Mg2PbHg3Se3Te3 in Cm was studied in WC (remark: doubtful: it includes the strain energy of another functional's geometry), where its heat of formation equals -0.49 eV/atom. Within r2SCAN, Ru₄MoNb₃Li₃Ge₄ in R3m, #160 (temperature: 300) is found to have a largest principal value of the r2SCAN BTE lattice thermal conductivity tensor at 300 K of 19.79 W/m-K, a directionally averaged lattice thermal conductivity κl at 300 K for a monoisotopic composition (Peierls–Boltzmann equation, r2SCAN) of 19.98 W/m-K, a four-phonon scattering rate of heat-carrying phonons normalized to their total rate at 300 K (Boltzmann equation, r2SCAN functional) of 4.6 %, a phonon mean free path at which the normalized cumulative κL reaches 0.5 (BTE with r2SCAN, T = 300 K) of 51.9 nm, an a-axis lattice thermal conductivity at 300 K (r2SCAN, phonon BTE) of 19.79 W/m-K and a b-axis lattice thermal conductivity at 300 K from the Boltzmann transport equation with r2SCAN of 19.79 W/m-K.